| crystal | symmetry | case | functional | remark | result | measured |
|---|---|---|---|---|---|---|
| tetragonal MnRu2Al3 | P4/mmm | - | r2SCAN | - | E_form -0.64 eV per atom | - |
| monoclinic Fe2As3S | Pm | - | r2SCAN | - | EFG Vzz (S) 5.35 ×10²¹ V/m²; asymmetry parameter η of the S EFG tensor 0.56; modulus of the sulfur nuclear quadrupole coupling e²Qq/h 8.98 MHz; highest pure quadrupole resonance frequency of sulfur 4.72 MHz | - |
| Ni2SiO4 | Fd-3m | +3% biaxial strain in the (111) plane, other dimensions held | PET-OMat-S (machine-learned potential) | - | lowest zone-center optical phonon frequency (negative if imaginary) 135.5 cm-1 | - |
| tetragonal Sc5Ni2Cu | I4/mcm | - | r2SCAN | - | total magnetic moment per atom 0.08 μB/atom | - |
| In5Al2Sb7 | R3m | - | PBEsol | - | lowest zone-center optical phonon frequency (negative if imaginary) 20.78 cm-1; average κL at 300 K 9.053 W m⁻¹ K⁻¹; κ_lat ⊥ c at 300 K 9.831 W m⁻¹ K⁻¹; c-axis lattice thermal conductivity at 300 K 7.499 W m⁻¹ K⁻¹; average lattice thermal conductivity of the isotopically pure crystal at 300 K 9.109 W m⁻¹ K⁻¹ | - |
| orthorhombic EuRuB4 | Pbam | - | r2SCAN | - | average atomic basin volume of europium from Bader analysis 14.8 Å3; average atomic basin volume of ruthenium from Bader analysis 13.9 Å3; average atomic basin volume of boron from Bader analysis 8.5 Å3 | - |
| monoclinic AgAlSeS | Cc | V_{Se} defect | r²SCAN with HSE06 band edges | - | luminescence band width at 300 K for capture of a hole by the defect with charge -1 0.32 eV | - |
| YPdAl4 | Cmcm | - | r2SCAN | - | R at λ = 450 nm 60 %; R at λ = 550 nm 58 %; R at λ = 633 nm 60 %; R at λ = 650 nm 60 % | - |
| orthorhombic Y2InTaO7 | Ama2 | - | LDA | doubtful: it includes the strain energy of another functional's geometry | E_form -3.32 eV per atom | - |
| tetragonal Ga5PAs2Sb2 | I-4m2 | - | r2SCAN | - | harmonic average of the effective mass of holes over crystal directions 0.090 m_e; arithmetic mean of the Voigt and Reuss shear moduli 42.02 GPa; VRH-averaged elastic modulus E 103.8 GPa; single-crystal elastic constant C11 128.5 GPa; single-crystal elastic constant C12 20.58 GPa | - |
| tetragonal CaF2 | P4_2/mnm | - | r2SCAN | - | elastic stiffness C11 77.5 GPa; elastic stiffness C12 68.8 GPa; elastic stiffness C13 54.2 GPa; elastic stiffness C33 143 GPa; elastic stiffness C44 25.7 GPa; elastic stiffness C66 67.7 GPa | - |
| tetragonal Hf2Zn2In | P4/mbm | - | r2SCAN | - | CIELAB lightness L* 77; a* value 2; CIELAB b* (+ yellow, − blue) 2; metric chroma C*ab 3 | - |
| Rb2K2CdBi2 | R-3m | - | LDA | doubtful: the gap is so narrow that the bands may be inverted | electron band mass 0.15 m_e | - |
| MgZn3Te4 | I-42m | - | r²SCAN+SOC | - | Seebeck coefficient S (undoped, DOS scattering, 900 K) -960 uV/K | - |
| Ca3Ce2PaN6 | C2/m | - | r2SCAN | - | magnitude of the Ce spin magnetic moment with spin-orbit coupling 0.46 μ_B; total spin mag. moment incl. SO coupling 0.98 μB per formula unit | - |
| orthorhombic EuCdGeS4 | Ama2 | - | r²SCANh | - | a-axis lattice constant 10.298 angstrom; unit-cell edge length b 10.212 angstrom; lattice parameter c 6.461 angstrom | - |
| monoclinic KVP2S7 | C2 | - | r²SCAN and HSE06 | - | wavenumber ν̃ of the most intense IR line 596 cm-1; highest infrared intensity among the vibrational modes 977 km/mol; total IR intensity 4556 km/mol; frequency of the highest polar LO mode 631 cm-1 | - |
| C2H8NNaO6P2 | P-1 | - | r²SCAN+rVV10 | - | E_hull 82 meV per atom; atomisation energy per atom 4.40 eV per atom; density 2.04 g/cm3 | - |
| orthorhombic Na2SiSe3 | Cmc2_1 | under biaxial strain of -1% in the (001) plane | PET-OMat-S+D3(BJ) (machine-learned potential) | - | energy relative to the unstrained structure 1.157 meV per atom; ⟨σ∥⟩ (tension positive) -0.698 GPa | - |
| trigonal ZrTiSnS6 | P3m1 | Ta_{Ti} defect, 1 out of 4 | TASK | - | max. atomic spin moment ms 0.301 μ_B | - |
| Sc3RuSi3 | Pnma | - | r2SCAN | - | volume 17.1 Å³ per atom | - |
| triclinic In14Ge6TeS28 | P-1 | - | r2SCAN | - | total magnetic moment per atom 0.00 μB/atom | - |
| Rb2Eu2BiSb | P4mm | - | r²SCAN+rVV10 | - | total magnetic moment per atom 2.33 μB/atom | - |
| C49 TiSi2 | Cmcm | - | r2SCAN | - | bare conduction-electron plasma energy Ep 3.34 eV; smallest principal Drude plasma energy ħω_p 2.29 eV; lowest plasmon energy ħω_pl 19.33 eV; solar-weighted absorptance of an optically thick sample 47 %; visible transmittance T_vis at a film thickness of 10 nm 19 %; hyperbolic spectral bandwidth Δ(ħω) 0.00 eV | TiSi2 (Fddd): plasma energy 4.2 eV (optical) |